## La3Ta2P2N4 [I4/mmm]
r²SCAN results
free-carrier plasma frequency: 2.27 eV
rms electron group velocity at EF: 4.97 ×10⁵ m/s
bulk resistivity × electron mean free path: 49.3 ×10⁻¹⁶ Ω m²
smallest intraband plasma frequency: 0.30 eV
largest intraband plasma frequency: 2.77 eV
product of resistivity and electron mean free path along the most favourable axis: 33.3 ×10⁻¹⁶ Ω m²

## Ni4PdAu [F-43m]
r²SCAN results
free-carrier plasma frequency: 4.86 eV
rms electron group velocity at EF: 3.55 ×10⁵ m/s
bulk resistivity × electron mean free path: 9.90 ×10⁻¹⁶ Ω m²
degree of spin polarization of the current: 38 %

## Y3Pt5 [Cmcm]
r²SCAN results
free-carrier plasma frequency: 3.40 eV
rms electron group velocity at EF: 5.07 ×10⁵ m/s
bulk resistivity × electron mean free path: 22.9 ×10⁻¹⁶ Ω m²
smallest intraband plasma frequency: 3.30 eV
largest intraband plasma frequency: 3.50 eV
product of resistivity and electron mean free path along the most favourable axis: 22.0 ×10⁻¹⁶ Ω m²

## Sr2Rh3Sb [P63/mmc]
r²SCAN results
free-carrier plasma frequency: 2.79 eV
rms electron group velocity at EF: 3.14 ×10⁵ m/s
bulk resistivity × electron mean free path: 21.9 ×10⁻¹⁶ Ω m²
smallest intraband plasma frequency: 2.49 eV
largest intraband plasma frequency: 3.32 eV
product of resistivity and electron mean free path along the most favourable axis: 15.7 ×10⁻¹⁶ Ω m²

## Ni9PtGe2 [P4/mmm]
r²SCAN results
free-carrier plasma frequency: 3.34 eV
rms electron group velocity at EF: 2.03 ×10⁵ m/s
bulk resistivity × electron mean free path: 12.2 ×10⁻¹⁶ Ω m²
smallest intraband plasma frequency: 2.98 eV
largest intraband plasma frequency: 3.51 eV
product of resistivity and electron mean free path along the most favourable axis: 11.0 ×10⁻¹⁶ Ω m²

## Ti4ZnGaC2 [P-6m2]
r²SCAN results
free-carrier plasma frequency: 4.04 eV
rms electron group velocity at EF: 4.47 ×10⁵ m/s
bulk resistivity × electron mean free path: 14.2 ×10⁻¹⁶ Ω m²
smallest intraband plasma frequency: 1.69 eV
largest intraband plasma frequency: 4.80 eV
product of resistivity and electron mean free path along the most favourable axis: 10.3 ×10⁻¹⁶ Ω m²

## Ca2Ir [I4/mcm]
r²SCAN results
free-carrier plasma frequency: 4.19 eV
rms electron group velocity at EF: 5.64 ×10⁵ m/s
bulk resistivity × electron mean free path: 17.0 ×10⁻¹⁶ Ω m²
smallest intraband plasma frequency: 3.51 eV
largest intraband plasma frequency: 5.29 eV
product of resistivity and electron mean free path along the most favourable axis: 12.1 ×10⁻¹⁶ Ω m²

## Hf2Fe3Ga4 [Fmmm]
r²SCAN results
free-carrier plasma frequency: 3.79 eV
rms electron group velocity at EF: 4.96 ×10⁵ m/s
bulk resistivity × electron mean free path: 18.2 ×10⁻¹⁶ Ω m²
smallest intraband plasma frequency: 3.04 eV
largest intraband plasma frequency: 4.15 eV
product of resistivity and electron mean free path along the most favourable axis: 15.5 ×10⁻¹⁶ Ω m²

## TiNiIr2 [P4/mmm]
r²SCAN results
free-carrier plasma frequency: 5.23 eV
rms electron group velocity at EF: 5.15 ×10⁵ m/s
bulk resistivity × electron mean free path: 9.81 ×10⁻¹⁶ Ω m²
smallest intraband plasma frequency: 4.35 eV
largest intraband plasma frequency: 5.62 eV
product of resistivity and electron mean free path along the most favourable axis: 8.60 ×10⁻¹⁶ Ω m²

## Mg5CrRh6 [Immm]
r²SCAN results
free-carrier plasma frequency: 4.14 eV
rms electron group velocity at EF: 4.49 ×10⁵ m/s
bulk resistivity × electron mean free path: 14.0 ×10⁻¹⁶ Ω m²
smallest intraband plasma frequency: 3.43 eV
largest intraband plasma frequency: 4.95 eV
product of resistivity and electron mean free path along the most favourable axis: 10.9 ×10⁻¹⁶ Ω m²

## Sc3RhGa5 [P-62m]
r²SCAN results
free-carrier plasma frequency: 3.29 eV
rms electron group velocity at EF: 4.99 ×10⁵ m/s
bulk resistivity × electron mean free path: 23.6 ×10⁻¹⁶ Ω m²
smallest intraband plasma frequency: 3.28 eV
largest intraband plasma frequency: 3.31 eV
product of resistivity and electron mean free path along the most favourable axis: 22.9 ×10⁻¹⁶ Ω m²

## Au3ZnGa [P21/m]
r²SCAN results
free-carrier plasma frequency: 6.55 eV
rms electron group velocity at EF: 10.8 ×10⁵ m/s
bulk resistivity × electron mean free path: 13.0 ×10⁻¹⁶ Ω m²
smallest intraband plasma frequency: 5.54 eV
largest intraband plasma frequency: 7.99 eV
product of resistivity and electron mean free path along the most favourable axis: 9.19 ×10⁻¹⁶ Ω m²